DFT results

GGA-PBE run on Zr3TiN4 (space group Cmmm) finished: unit cell volume (16 atoms) = 184.9 Å³, volume per atom = 11.56 Å³
GGA-PBEsol run on InGa₄P₅ (space group I4̄, tetragonal) finished: unit cell volume (20 atoms) = 420.7 Å³
PET-OMat-S (machine-learned potential) run on Co₄Pt₃ (space group Imm2, orthorhombic) finished: conventional cell volume (Z = 2) = 183.8 Å³, volume per atom = 13.13 Å³
r²SCAN run on CdTeS₃ (space group P2₁/c, monoclinic) finished: cell volume V = 533.8 Å³, number of formula units Z = 4
MS1 run on InGa₂BSb₄ (space group P4̄m2, tetragonal) finished: unit cell volume = 219.5 Å³, number of atoms in the cell = 8
HSE run on InAlGa₂P₂Bi₂ (space group Amm2, orthorhombic) finished: volume of the conventional unit cell = 432.9 Å³, number of formula units Z = 2, volume per atom = 27.06 Å³
rVV10 run on AlClI2 (space group P1) finished: cell volume = 258.1 Å³, number of atoms in the cell = 8
PBE+D3(BJ) run on WMoS₄ (space group P3̄m1, trigonal) finished: unit-cell volume (12 atoms) = 208.1 Å³
r²SCAN+U run on β-Fe₂Mo₃O₁₂ finished: cell volume V (68 atoms) = 1127 Å³
r²SCAN+rVV10 run on Na2TlSb (space group Fm-3m) finished: volume of the conventional unit cell (Z = 4) = 418.1 Å³
r²SCAN run on BaTiH4 (space group R-3m) finished: unit-cell volume (hexagonal axes, 18 atoms) = 211.8 Å³, volume per atom = 11.77 Å³
GGA-PBEsol run on In₈Al (space group I4/mmm, tetragonal) finished: unit cell volume (18 atoms) = 444.0 Å³
MACE-MPA-0 (machine-learned potential) run on LaZrSbO₆ (space group P312, trigonal) finished: unit cell volume = 134.2 Å³, number of formula units Z = 1
GGA-PBEsol run on Pt₃Ga (space group I4/mcm, tetragonal) finished: volume of the conventional unit cell (16 atoms) = 236.0 Å³, volume per atom = 14.75 Å³
r²SCAN run on BaMg₂S₃ (space group Immm, orthorhombic) finished: cell volume = 277.8 Å³, number of formula units Z = 2, volume per atom = 23.15 Å³
r²SCAN run on Co3Al (space group Cmcm) finished: conventional cell volume = 182.1 Å³, number of formula units Z = 4, volume per atom = 11.38 Å³
DFT-LDA run on Sn₃C₃Si₂ (space group P3m1, trigonal) finished: volume of the conventional unit cell = 127.4 Å³, number of formula units Z = 1
r²SCAN run on Hg₂ZnTe₃ (space group Imm2, orthorhombic) finished: unit-cell volume = 394.8 Å³, number of formula units Z = 2
GGA-PBEsol run on YAl₃O₆ (space group R3, rhombohedral) finished: unit cell volume (hexagonal axes, Z = 3) = 288.7 Å³
PET-OMAD-S (machine-learned potential) run on Hf₃GeO₈ (space group Pmmm, orthorhombic) finished: cell volume V = 122.9 Å³, number of formula units Z = 1, volume per atom = 10.24 Å³
r²SCAN+D3(BJ)-ATM run on LaTiTaO6 (space group P-31c) finished: unit-cell volume = 241.9 Å³, number of atoms in the cell = 18
PBE+U run on Mn₅B₃O₉F (space group Cm, monoclinic) finished: unit cell volume (36 atoms) = 403.2 Å³
r²SCAN+rVV10 run on Ta4NbSe10 (space group R3m) finished: unit-cell volume (hexagonal axes, 45 atoms) = 1008 Å³, volume per atom = 22.39 Å³
r²SCAN run on Y₃SnCN (space group P3̄m1, trigonal) finished: unit cell volume (Z = 2) = 235.9 Å³, volume per atom = 19.66 Å³
PET-OMat-S (machine-learned potential) run on Pd₉In₂Sn (space group P3̄m1, trigonal) finished: conventional cell volume = 197.5 Å³, number of formula units Z = 1
r²SCAN+rVV10 run on Cs₂Mg₂Te₂Se (space group C2/m, monoclinic) finished: unit-cell volume (14 atoms) = 521.2 Å³, volume per atom = 37.23 Å³
r²SCAN run on TaMo₂Pt (space group P4₂/mmc, tetragonal) finished: cell volume V = 128.4 Å³, number of formula units Z = 2, volume per atom = 16.05 Å³
r²SCAN run on Na₂Mg₂Br₃Cl₃ (space group R3, rhombohedral) finished: cell volume V (hexagonal axes, 30 atoms) = 737.4 Å³, volume per atom = 24.58 Å³
vdW-DF3-opt2 run on BaAl2GaSi (space group I4mm) finished: cell volume = 218.0 Å³, number of formula units Z = 2
r²SCAN run on InGaN₂ (space group I4̄2d, tetragonal) finished: cell volume V (16 atoms) = 213.1 Å³
OFR2 run on Ru₃CuAl₄ (space group Pmmm, orthorhombic) finished: cell volume V (Z = 1) = 104.7 Å³
MACE-MPA-0 (machine-learned potential) run on orthorhombic NiGe (space group Pnma) finished: unit cell volume (8 atoms) = 109.7 Å³